monoclinic ordered Sn₂Se₂.₅S₀.₅ (P2/m) was studied in r²SCAN+D3(BJ), where its average distance d_avg from Se to the 3 nearest atoms equals 2.762 Å and its average distance d_avg from S to the 3 nearest atoms equals 2.847 Å.